Simulation summary

ScHf2Cu4Si4 (space group Immm)
functional: r2SCAN meta-GGA
abs. cross section per particle volume (small sphere in water, 400–700 nm): 11 μm²/μm³
abs. cross section per particle volume (small sphere in water, 700–1350 nm): 5.0 μm²/μm³

BaMg2Sb2 (space group P-3m1)
functional: DFT (PBEsol)
lowest optical phonon frequency at Γ (imaginary shown as negative): 69.82 cm⁻¹
average lattice thermal conductivity at room temperature: 6.614 W/m-K
300 K lattice thermal conductivity (LTC) transverse to the c axis: 6.744 W/m-K
κph ∥ c at room temperature: 6.355 W/m-K
mean κ_lat of the monoisotopic crystal at room temperature: 6.744 W/m-K

Tl3MgHg2F9 (space group P-3m1)
functional: r2SCAN meta-GGA
EFG asymmetry (Mg): 0.00

CuF3 (copper trifluoride) (space group R-3c), +1.2% (10-10) biaxial strain
functional: WC
average volume per atom: 11 A^3/atom

Tl2TeI4Cl2 (space group C2/m)
functional: r2SCAN+rVV10
thallium electric field gradient (Vzz): -4.26 ×10²¹ V/m²
EFG asymmetry (Tl): 0.88
tellurium electric field gradient (Vzz): 21.3 ×10²¹ V/m²
EFG asymmetry (Te): 0.01
iodine electric field gradient (Vzz): 52.1 ×10²¹ V/m²
EFG asymmetry (I): 0.14

TiVGeC (space group P63mc)
functional: r2SCAN meta-GGA
remark: metallic, and in good metals electrons carry most of the heat
bulk-to-shear modulus ratio: 1.59
vl: 7.33 km/s
transverse sound velocity: 4.29 km/s
average speed of sound: 4.75 km/s
Debye temperature θD: 610 K
κph,min: 1.6 W/m-K

(SiO2)0.884(Al2O3)0.053(MgO)0.063 glass
functional: r2SCAN+rVV10
remark: a learned potential made the glass; this method failed its lab check; its conductivities tend to be low
κAF(600 K): 1.15 W/m-K

I-42d SiO2(001), distorted by relaxation, on Fm-3m HfN(100)
functional: r2SCAN+rVV10
remark: an idealized interface; this method failed its lab check
relaxed-ion inverse interface capacitance: 1.8 m²/F
interface contribution to EOT (relaxed ions): 0.6 angstrom

Fr2KAgF6 (space group Fm-3m)
functional: r2SCAN meta-GGA
nearest-neighbour Ag–F distance: 2.08 angstrom
nearest-neighbour K–F distance: 2.56 angstrom
nearest-neighbour Fr–F distance: 3.30 angstrom

TlCl2 (space group I41/a)
functional: r2SCAN+rVV10
shear modulus G: 4.9 GPa
elastic modulus: 13.5 GPa
Poisson coefficient: 0.39
crystal density: 4.99 g cm⁻³
bulk modulus B: 19.7 GPa
universal anisotropy index A^U: 2.1
lab value: density 4.64 g/cm³ (scheelite type)

MgNi4CoO8 (space group P-1)
functional: r2SCAN+U
net spin moment: 0.1 μ_B/atom

HfCoNiPt (space group Pmmm)
functional: r2SCAN + SOC
m_orb(Hf) for M ∥ b: -0.009 Bohr magnetons
m_orb(Ni) for M ∥ b: 0.005 Bohr magnetons
m_orb(Pt) for M ∥ b: 0.026 Bohr magnetons
orbital moment μL of Co for spins parallel to the c axis: 0.060 Bohr magnetons